Calculated properties

At the r²SCAN level, Ca2Tl8Pb (P4/mmm) shows an E_above_hull of 61 meV/atom, a cohesive energy of 2.31 eV/atom, a N(E_F) of 0.53 per eV per atom, a bare electronic specific heat coefficient γ of 13.9 mJ/(mol K²), a mass density of 9.70 g cm⁻³ and a DFT+SOC formation energy of -0.195 eV/atom.
According to r²SCAN, AgBO2 (I-42d) has a heat capacity at constant volume (50 K) of 14.0 J/(mol K), a heat capacity at constant volume (100 K) of 28.8 J/(mol K), a heat capacity at constant volume (200 K) of 50.0 J/(mol K), a heat capacity at constant volume (298 K) of 66.0 J/(mol K), a heat capacity at constant volume (600 K) of 87.6 J/(mol K) and a heat capacity at constant volume (1000 K) of 94.8 J/(mol K).